Simulation summary

With r2SCAN with HSE06 band edges, we obtain for Ce on In's site in InGaN2 (I-42d) (in equilibrium with the phases into which the crystal would decompose) (remark: further charges may be stable) a formation energy (E_F = E_g/2) of 0.38 eV.